compound  symmetry  method  K0 [GPa]
CoHf3Sb2Sc3  P-62m  PET-OMat-S (machine-learned potential)  92
Sr2AgZn3Ge4  P-4m2  DFT (r2SCAN)  65
Li2SrCrO4  I-42m  hybrid DFT (HSE06)  88
Al2CSc6  Fm-3m  DFT (r2SCAN)  78